Cs2La2ZnCdTe6 [Amm2, #38] by PET-OMat-S+D3(BJ) (machine-learned potential) -> cell volume (24 atoms) 916.0 Å³, volume per atom 38.17 Å³
anglesite (lead sulfate) [Pnma, #62] by SCAN -> cell volume (Z = 4) 314.9 Å³, volume per atom 13.12 Å³